{"compound": "Eu5Sn3H", "space_group": "I4/mcm", "method": "r²SCAN", "d ln μ/d ln V of the magnetic moment μ": 0.02, "modulus of hydrostatic compression [GPa]": 36.2}
{"compound": "rhombohedral magnesium selenide", "space_group": "R3m", "method": "GGA-PBEsol", "remark": "without LO-TO splitting", "highest phonon wavenumber at q = 0 (without LO–TO splitting) [cm^-1]": 307}
{"compound": "schafarzikite-type MnSb2O4", "method": "r²SCAN+U and HSE06", "electronic dielectric constant": 4.22, "ε_ion": 6.02, "refractive index (RI)": 2.05, "birefringence Δn": 0.079, "sub-bandgap reflectance": 0.119, "electronic contribution to the polarizability [Å³ per formula unit]": 14.2}
{"compound": "Pb2AlTaO6", "space_group": "R-3", "method": "rMS-RPBEl", "ΔH_f [eV/atom]": -2.0}
{"compound": "monoclinic BaClI", "space_group": "C2/m", "method": "optB88-vdW", "remark": "doubtful", "hole conductivity effective mass (directional harmonic mean) [m_0]": 1.605}
{"compound": "tetragonal BiPb2In", "space_group": "P4/mmm", "method": "r²SCAN+rVV10", "theoretical VBM–CBM gap [eV]": 0.0}
{"compound": "triclinic Mn(H2PO4)2·4H2O", "space_group": "P-1", "method": "r²SCAN+U+rVV10", "ΔH_f [eV/atom]": -1.5}
{"compound": "Nb2CrMn", "space_group": "Fm-3m", "system": "-2% uniaxial strain along [001]", "method": "SCAN+rVV10", "mean atomic volume [Å^3/atom]": 14}
{"compound": "ScMgAu2Zn2", "space_group": "P-3m1", "method": "r²SCAN", "shortest Au–Zn distance [Å]": 2.56, "shortest Mg–Zn distance [Å]": 2.95, "shortest Sc–Au distance [Å]": 2.99}
{"compound": "MgZn2BeO4", "space_group": "I-42m", "method": "r²SCAN", "frequency of the strongest Raman-active phonon [cm^-1]": 606, "strongest Raman peak area as % of total spectral area": 49, "Raman scattering efficiency of the most intense mode [×10⁻⁹ per cm per sr]": 46, "spectrally integrated Raman efficiency (all bands) [×10⁻⁹ per cm per sr]": 93, "⟨ε_∞⟩": 3.50}
{"compound": "tetragonal zinc gallium telluride", "space_group": "I-42m", "method": "r²SCAN+rVV10", "electric field gradient V_zz at Zn [×10²¹ V/m²]": -0.22, "asymmetry parameter of the electric field gradient at Zn": 0.00, "Zn quadrupolar coupling magnitude [MHz]": 0.640, "highest pure quadrupole resonance frequency of zinc [MHz]": 0.192, "electric field gradient V_zz at Ga [×10²¹ V/m²]": -0.182, "asymmetry parameter of the electric field gradient at Ga": 0.00}
{"compound": "LiSi2B", "space_group": "P42/nmc", "system": "at 300 K", "method": "r²SCAN", "50% thermal conductivity accumulation frequency [cm^-1]": 119, "90% thermal conductivity accumulation frequency [cm^-1]": 209}
{"compound": "Au", "space_group": "Fm-3m", "method": "PBEsol with spin–orbit coupling", "resistivity temperature coefficient α at 300 K [% per K]": 0.34, "resistivity ρ at T = 77 K [μΩ-cm]": 0.62, "lowest 8 nm nanowire resistivity among the three axes at 300 K [μΩ-cm]": 15, "current-weighted carrier mean free path ℓ (300 K) [nm]": 30, "Drude momentum relaxation time at 300 K [fs]": 23, "Wiedemann–Franz electronic thermal conductivity at 300 K [W m⁻¹ K⁻¹]": 260}
{"compound": "weberite InCuNa2F7", "method": "r²SCAN", "ΔH_f [eV/atom]": -2.6}
{"compound": "ZnTeO4", "space_group": "P2/c", "method": "r²SCAN", "average distance from the Te site to its 6 nearest neighbors [Å]": 1.949}
{"compound": "BiCuF5", "space_group": "C2/c", "method": "r²SCAN+U", "6s-projected electron count per Bi site in the occupied bands": 1.9, "bismuth 6s band centre (filled states only, valence band top at zero) [eV]": -7.17, "6p-projected electron count per Bi site in the occupied bands": 0.9, "bismuth 6p band centre (filled states only, valence band top at zero) [eV]": -4.23, "3d-projected electron count per Cu site in the occupied bands": 9.1, "copper 3d band centre (filled states only, valence band top at zero) [eV]": -2.77}
{"compound": "triclinic C12H38CuN16O12", "space_group": "P-1", "method": "r²SCAN+rVV10", "energy above the convex hull [meV atom⁻¹]": 314, "cohesive energy per atom [eV/atom]": 4.06, "density [g/cm³]": 1.69}
{"compound": "orthorhombic Ir2NiYB2", "space_group": "Cmmm", "method": "r²SCAN", "avg. Bader vol. (Y) [Å^3]": 13.2, "avg. Bader vol. (Ni) [Å^3]": 11.1, "avg. Bader vol. (Ir) [Å^3]": 17.7, "avg. Bader vol. (B) [Å^3]": 7.8}
{"compound": "tetragonal Pt2ZrSi2", "space_group": "P4/nmm", "method": "r²SCAN", "theoretical VBM–CBM gap [eV]": 0.0}
{"compound": "triclinic PuH2Cl8", "space_group": "P-1", "method": "r²SCAN+rVV10", "conduction-band density-of-states effective mass [m_0]": 8.0, "conduction-band effective DOS at 300 K [per cm³]": 5.6e+20, "energy separation to the next conduction band of the same spin [eV]": 0.00, "energy separation to the opposite-spin conduction band minimum [eV]": 0.95, "m_h* [m_0]": 4.8, "hole DOS mass m_dh [m_0]": 3.1}
{"compound": "Sc3IrCu2Al3", "space_group": "P-62m", "method": "r²SCAN", "shortest Cu–Al distance [Å]": 2.54, "shortest Ir–Al distance [Å]": 2.59, "shortest Sc–Ir distance [Å]": 2.73}
{"compound": "tetragonal AlTa5B2", "space_group": "I4/mcm", "method": "r²SCAN", "mean atomic volume [Å^3/atom]": 14}
{"compound": "tetragonal Sn3Pu4O4", "space_group": "I4/mmm", "method": "r²SCAN", "avg. Bader vol. (Pu) [Å^3]": 20.2, "avg. Bader vol. (Sn) [Å^3]": 33.1, "avg. Bader vol. (O) [Å^3]": 12.1}
{"compound": "LaY0.375V0.625O3", "space_group": "Pnma", "system": "randomly substituted solid solution", "method": "r²SCAN+U", "mean abs. μ_spin in V spheres [Bohr magnetons]": 1.50}